Calculated properties

* YAgO₂ (space group P6₃/mmc): r2SCAN Ag RMS displacement per axis at 298 K 0.136 Å, Y RMS displacement per axis at 298 K 0.083 Å, O RMS displacement per axis at 298 K 0.087 Å
* Ta₃Pd₂ (space group I4/mmm), +2% biaxial strain in the (001) plane, other dimensions held: HSE06 lowest Γ-point phonon frequency excluding acoustic modes (imaginary reported as negative) 93.41 cm^-1
* L12 TaRh₃ (111), 13.3 Å film: optB88-vdW vacuum work function 5.30 eV
* corundum-type cobaltic oxide: r2SCAN+U main component Vzz of the EFG tensor at Co 0.37 ×10²¹ V/m², cobalt electric field gradient (EFG) asymmetry parameter 0.00, absolute value of the nuclear quadrupole coupling constant of cobalt 3.72 MHz, highest Co NQR frequency 0.798 MHz, main component Vzz of the EFG tensor at O -5.81 ×10²¹ V/m², oxygen electric field gradient (EFG) asymmetry parameter 0.25
* monoclinic lanthanum scandium borate (111̄) (space group C2/c), terminated by O over 2 O: r2SCAN calculated surface electronic gap 4.21 eV
* Ba₆In₂O (space group Fm3̄m): r2SCAN CIELAB lightness L* 72, CIE a* -4, b* coordinate in CIELAB colour space 16, C*ab 16
* CdC7H2O6·3H2O (space group P1): r2SCAN (remark: signs depend on the cell's orientation) r12 -0.29 pm/V, r51 -0.15 pm/V, r63 0.14 pm/V, r52 0.06 pm/V, r42 -0.06 pm/V, r31 0.03 pm/V
* HgIn₂PaBr₆ (space group C2): r2SCAN+rVV10 hull distance 36 meV atom⁻¹, cohesive energy per atom 3.30 eV atom⁻¹, density 5.85 g/cm^3, formation enthalpy with spin-orbit coupling -1.114 eV atom⁻¹
* Co₆ZnGaSn₄ (space group P6/mmm): rMS-RPBEl DOS near EF (about ±0.4 eV) 0.669 states/eV per atom, spin polarization near the Fermi level -48.38 %, max. atomic spin moment ms 0.879 μ_B
* cubic NaCl(100) on a cubic Cu₃TaS₄(100) substrate: r2SCAN+rVV10 d_min (film–substrate) 2.40 Å
* C₁₅H₁₀BrFO₃S (space group P1̄): r2SCAN+rVV10 shifted to the HSE06 gap refractive index (589 nm, nearly ⊥ bc plane) 1.73, refractive index n at 22° from [010] (λ = 589 nm) 1.83, index of refraction at 589 nm for light polarized 8° from the c-axis 2.06
* Ti3Si (space group P42/n): r2SCAN max. phonon frequency 401 cm^-1, first moment of the normalized phonon density of states 235 cm^-1, Debye temperature from the mean lattice vibrational frequency 451 K, widest phononic band gap 61 cm^-1, phonon zero-point energy EZP 43.7 meV atom⁻¹, specific heat at constant volume at 298 K 0.517 J/(g K)